Computed values

BaPt$_2$Sn$_2$ (C2/m, monoclinic) was studied in DFT-r2SCAN, where its energy above hull (E$_{hull}$) equals 50 meV per atom, its energy of cohesion equals 4.80 eV atom⁻¹, its total DOS at the Fermi energy equals 0.35 per eV per atom, its unrenormalized Sommerfeld coefficient γ$_0$ equals 4.10 mJ/(mol K²), its mass per unit volume equals 9.93 g/cm^3 and its DFT+SOC formation energy equals -0.788 eV atom⁻¹.

Within r²SCAN+rVV10, LiSCN (Pnma, orthorhombic) is found to have a S$_{vib}$(50 K) of 6.8 J/(mol K), a S$_{vib}$(100 K) of 25.2 J/(mol K), a S$_{vib}$(200 K) of 60.8 J/(mol K), a S$_{vib}$(298 K) of 88.4 J/(mol K), a S$_{vib}$(600 K) of 145.2 J/(mol K) and a S$_{vib}$(1000 K) of 191.6 J/(mol K).

Ba$_4$Nb$_2$TeO$_{12}$ (R3m, rhombohedral) was studied in DFT-r2SCAN, where its molar heat capacity at constant volume at 50 K equals 82 J/(mol K), its molar heat capacity at constant volume at 100 K equals 190 J/(mol K), its molar heat capacity at constant volume at 200 K equals 317 J/(mol K), its molar heat capacity at constant volume at 298 K equals 380 J/(mol K), its molar heat capacity at constant volume at 600 K equals 445 J/(mol K) and its molar heat capacity at constant volume at 1000 K equals 462 J/(mol K).

TiNb2TaC3 (R3m) was studied in PBEsol+DMFT, where its electronic specific heat coefficient equals 9.205 mJ/(mol K²).

Within DFT-r2SCAN, Mg$_2$CuN (Cmcm, orthorhombic) is found to have an energy above hull (E$_{hull}$) of 214 meV per atom, an energy of cohesion of 3.44 eV atom⁻¹, a total DOS at the Fermi energy of 0.19 per eV per atom, an unrenormalized Sommerfeld coefficient γ$_0$ of 1.80 mJ/(mol K²) and a mass per unit volume of 3.89 g/cm^3.

Within r²SCAN+rVV10, KLaSiS$_4$ (P2$_1$, monoclinic) is found to have a S$_{vib}$(50 K) of 27.3 J/(mol K), a S$_{vib}$(100 K) of 77.7 J/(mol K), a S$_{vib}$(200 K) of 159.6 J/(mol K), a S$_{vib}$(298 K) of 217.7 J/(mol K), a S$_{vib}$(600 K) of 331.8 J/(mol K) and a S$_{vib}$(1000 K) of 419.3 J/(mol K).

Within PBEsol+DMFT, NbCo$_4$Al$_3$ (I4/mmm, tetragonal) is found to have an electronic specific heat coefficient of 36.160 mJ/(mol K²).

BiCuTe$_2$ (P3m1, trigonal) was studied in r²SCAN+rVV10, harmonic, at constant volume, where its lattice specific heat at 298 K in the harmonic approximation (r2SCAN) equals 97.6 J/(mol K).

Within r²SCAN+U, MgFeGe2O6 (C2/c) is found to have a molar heat capacity at constant volume at 50 K of 19 J/(mol K), a molar heat capacity at constant volume at 100 K of 67 J/(mol K), a molar heat capacity at constant volume at 200 K of 141 J/(mol K), a molar heat capacity at constant volume at 298 K of 182 J/(mol K), a molar heat capacity at constant volume at 600 K of 227 J/(mol K) and a molar heat capacity at constant volume at 1000 K of 241 J/(mol K).

Within r²SCAN+rVV10, TaSe3 (P21/m) is found to have a molar heat capacity at constant volume at 50 K of 28.4 J/(mol K), a molar heat capacity at constant volume at 100 K of 64.8 J/(mol K), a molar heat capacity at constant volume at 200 K of 88.4 J/(mol K), a molar heat capacity at constant volume at 298 K of 94.4 J/(mol K), a molar heat capacity at constant volume at 600 K of 98.4 J/(mol K) and a molar heat capacity at constant volume at 1000 K of 99.2 J/(mol K).

Ca$_3$(BO$_3$)P (P6$_3$/mmc, hexagonal) was studied in DFT-r2SCAN, where its S$_{vib}$(50 K) equals 8.0 J/(mol K), its S$_{vib}$(100 K) equals 41.6 J/(mol K), its S$_{vib}$(200 K) equals 112.8 J/(mol K), its S$_{vib}$(298 K) equals 168.8 J/(mol K), its S$_{vib}$(600 K) equals 285.6 J/(mol K) and its S$_{vib}$(1000 K) equals 380.0 J/(mol K).

Within DFT-r2SCAN, La$_3$PdIn$_5$ (P$\bar{6}$2m, hexagonal) is found to have an energy above hull (E$_{hull}$) of 0.0 meV per atom, an energy of cohesion of 3.85 eV atom⁻¹, a total DOS at the Fermi energy of 0.40 per eV per atom, an unrenormalized Sommerfeld coefficient γ$_0$ of 8.46 mJ/(mol K²) and a mass per unit volume of 7.50 g/cm^3.

Am2CrGa6 (Fm-3m) was studied in DFT-r2SCAN, where its energy above hull (E$_{hull}$) equals 9 meV per atom, its energy of cohesion equals 3.22 eV atom⁻¹, its total DOS at the Fermi energy equals 0.42 per eV per atom, its unrenormalized Sommerfeld coefficient γ$_0$ equals 9.00 mJ/(mol K²), its mass per unit volume equals 8.99 g/cm^3 and its DFT+SOC formation energy equals -0.449 eV atom⁻¹.

ZrSeCl (Pmmn, orthorhombic) was studied in r²SCAN+rVV10, where its energy above hull (E$_{hull}$) equals 11 meV per atom, its energy of cohesion equals 5.15 eV atom⁻¹, its total DOS at the Fermi energy equals 0.44 per eV per atom, its unrenormalized Sommerfeld coefficient γ$_0$ equals 3.12 mJ/(mol K²) and its mass per unit volume equals 4.75 g/cm^3.

MgGa$_8$Al$_2$ (Cmmm, orthorhombic) was studied in DFT-r2SCAN, where its energy above hull (E$_{hull}$) equals 131 meV per atom, its energy of cohesion equals 2.79 eV atom⁻¹, its total DOS at the Fermi energy equals 0.38 per eV per atom, its unrenormalized Sommerfeld coefficient γ$_0$ equals 9.8 mJ/(mol K²) and its mass per unit volume equals 5.26 g/cm^3.

Ba$_2$AuZn$_3$Ga$_4$ (P$\bar{4}$m2, tetragonal) was studied in DFT-r2SCAN, where its energy above hull (E$_{hull}$) equals 61 meV per atom, its energy of cohesion equals 2.75 eV atom⁻¹, its total DOS at the Fermi energy equals 0.47 per eV per atom, its unrenormalized Sommerfeld coefficient γ$_0$ equals 11.1 mJ/(mol K²), its mass per unit volume equals 7.08 g/cm^3 and its DFT+SOC formation energy equals -0.427 eV atom⁻¹.